DFT results

Task: estimate the PBEsol result for fluorite-type In2Pt.
Answer: electron-phonon coupling parameter 0.313 and average distance an electron travels between collisions at 300 K 17.63 nm

Task: estimate the PBEsol result for Heusler TiRu2Al in Fm-3m (on the lattice of WRu2Al).
Answer: electron-phonon coupling parameter 0.509 and average distance an electron travels between collisions at 300 K 3.920 nm

Q: What does PBEsol give for AlB2-type VB2 in P6/mmm (+2.25% shear strain between [0001] and [11-20])?
A: The electron-phonon coupling parameter is 0.309 and the average distance an electron travels between collisions at 300 K is 9.772 nm.

Task: estimate the PBEsol result for RuHf in Pm-3m (on the lattice of TiRu).
Answer: electron-phonon coupling parameter 0.136 and average distance an electron travels between collisions at 300 K 47.02 nm